Computed values

Calculations on CaB₂C₂ (I4/mcm, tetragonal) with r2SCAN + spin-orbit coupling (remark: The undoped crystal's own electrons and holes change the coefficient by 10 μV/K or more up to 10¹⁸ per cm³ at 600 K and up to 10¹⁹ at 900 K, and the second set's often at heavier doping and lower temperature too. Those values hang on the gap, and on giving electrons and holes the same relaxation time. r2SCAN usually makes a gap too narrow. HSE06 gives these bands a gap of 0.98 eV) yield a ratio of electrical conductivity to relaxation time at 600 K without doping of 0.018 ×10¹⁸ per Ω m s and a ratio of electrical conductivity to relaxation time at 900 K without doping of 0.31 ×10¹⁸ per Ω m s. With r2SCAN + spin-orbit coupling, we obtain for SrSc₂S₄ (Pnma, orthorhombic) a σaa/τ at zero doping and T = 900 K of 0.00013 ×10¹⁸ per Ω m s, an intrinsic electrical conductivity in the b direction divided by the relaxation time at 900 K of 0.00020 ×10¹⁸ per Ω m s and a ratio of c-axis electrical conductivity to relaxation time at 900 K without doping of 9.3e-05 ×10¹⁸ per Ω m s.